When YIrCuGe2 (space group I-4m2) is calculated with r²SCAN, the electrons per atom (filled shells, Y 4d) is 2.1, the band centre from the Fermi level (filled shells, Y 4d) is -2.76 eV, the electrons per atom (filled shells, Ir 5d) is 8.2, the band centre from the Fermi level (filled shells, Ir 5d) is -3.08 eV, the electrons per atom (filled shells, Cu 3d) is 9.7 and the band centre from the Fermi level (filled shells, Cu 3d) is -3.57 eV.
When Ba2CaAg (space group P4mm) is calculated with r²SCAN, the electrons per atom (filled shells, Ba 5p) is 6.0, the band centre from the Fermi level (filled shells, Ba 5p) is -14.62 eV, the electrons per atom (filled shells, Ag 4d) is 9.9 and the band centre from the Fermi level (filled shells, Ag 4d) is -4.88 eV.
We ran r²SCAN on LaAgZnF6 (space group P4_2nm) and found that its electrons per atom (filled shells, Zn 3d) is 10, its band centre from the valence band top (filled shells, Zn 3d) is -4.16 eV, its electrons per atom (filled shells, F 2p) is 5.6 and its band centre from the valence band top (filled shells, F 2p) is -3.83 eV.
We ran r²SCAN on Mn3NiPt4 (space group I4/mmm) and found that its electrons per atom (filled shells, Mn 3d) is 5.5, its band centre from the Fermi level (filled shells, Mn 3d) is -3.04 eV, its electrons per atom (filled shells, Ni 3d) is 8.7, its band centre from the Fermi level (filled shells, Ni 3d) is -1.98 eV, its electrons per atom (filled shells, Pt 5d) is 9.1 and its band centre from the Fermi level (filled shells, Pt 5d) is -3.50 eV.
When BaLa2P (space group R3m) is calculated with r2SCAN+rVV10, the electrons per atom (filled shells, P 3p) is 3.6 and the band centre from the Fermi level (filled shells, P 3p) is -2.73 eV.
When Mg2B25 (space group P-4n2) is calculated with r²SCAN, the electrons per atom (filled shells, B 2p) is 2.4 and the band centre from the Fermi level (filled shells, B 2p) is -5.03 eV.
We ran r²SCAN on Sr2Mg3Cu2 (space group C2/m) and found that its electrons per atom (filled shells, Cu 3d) is 9.9 and its band centre from the Fermi level (filled shells, Cu 3d) is -2.94 eV.
When ZrNb (space group Pmmn) is calculated with r²SCAN, the electrons per atom (filled shells, Zr 4d) is 3.0, the band centre from the Fermi level (filled shells, Zr 4d) is -1.42 eV, the electrons per atom (filled shells, Nb 4d) is 4.3 and the band centre from the Fermi level (filled shells, Nb 4d) is -1.55 eV.
When La3OsCl3 (space group P21/m) is calculated with r2SCAN+rVV10, the electrons per atom (filled shells, La 5d) is 1.9, the band centre from the Fermi level (filled shells, La 5d) is -2.83 eV, the electrons per atom (filled shells, La 4f) is 0.2, the band centre from the Fermi level (filled shells, La 4f) is -2.50 eV, the electrons per atom (filled shells, Os 5d) is 7.0 and the band centre from the Fermi level (filled shells, Os 5d) is -2.27 eV.
We ran r2SCAN+rVV10 on C6H6CuIN2O (space group P2_1/c) and found that its electrons per atom (filled shells, Cu 3d) is 9.8, its band centre from the valence band top (filled shells, Cu 3d) is -1.46 eV, its electrons per atom (filled shells, C 2p) is 2.4, its band centre from the valence band top (filled shells, C 2p) is -6.33 eV, its electrons per atom (filled shells, O 2p) is 4.6 and its band centre from the valence band top (filled shells, O 2p) is -4.46 eV.
We ran r²SCAN on Ca2In2Ga (space group C2/m) and found that its electrons per atom (filled shells, Ga 4p) is 2.6 and its band centre from the Fermi level (filled shells, Ga 4p) is -2.57 eV.
When Ho2Co3Ge5 (space group C2/c) is calculated with r²SCAN, the electrons per atom (filled shells, Ge 4p) is 2.9 and the band centre from the Fermi level (filled shells, Ge 4p) is -3.82 eV.
We ran r²SCAN on AcAlTeO6 (space group P-31c) and found that its electrons per atom (filled shells, Al 3p) is 0.6, its band centre from the valence band top (filled shells, Al 3p) is -3.24 eV, its electrons per atom (filled shells, Ac 6d) is 0.9, its band centre from the valence band top (filled shells, Ac 6d) is -2.42 eV, its electrons per atom (filled shells, Ac 5f) is 0.4 and its band centre from the valence band top (filled shells, Ac 5f) is -1.81 eV.
When Cr2V2OF6 (space group Fd-3m) is calculated with r2SCAN+U, the electrons per atom (filled shells, F 2p) is 5.7 and the band centre from the valence band top (filled shells, F 2p) is -7.02 eV.
We ran r²SCAN on TaPtZn (space group P-62m) and found that its electrons per atom (filled shells, Ta 5d) is 4.3, its band centre from the Fermi level (filled shells, Ta 5d) is -3.00 eV, its electrons per atom (filled shells, Pt 5d) is 8.9, its band centre from the Fermi level (filled shells, Pt 5d) is -4.69 eV, its electrons per atom (filled shells, Zn 3d) is 9.9 and its band centre from the Fermi level (filled shells, Zn 3d) is -7.93 eV.
When Sr3GaSb (space group C2/m) is calculated with r2SCAN+rVV10, the electrons per atom (filled shells, Ga 4s) is 1.5, the band centre from the Fermi level (filled shells, Ga 4s) is -5.72 eV, the electrons per atom (filled shells, Ga 4p) is 2.9, the band centre from the Fermi level (filled shells, Ga 4p) is -1.31 eV, the electrons per atom (filled shells, Sb 5s) is 1.8 and the band centre from the Fermi level (filled shells, Sb 5s) is -8.74 eV.